Simulation summary

According to r2SCAN+rVV10, triclinic C₇H₁₄Ag₂N₄S₂ (P1̄) has an energy above hull of 166 meV/atom, a cohesive energy of 4.17 eV/atom and a density of 2.39 g/cm³.